DFT results

[r²SCAN] WMoNi2P4 (#187): occupied Mo d-band center = -3.62 eV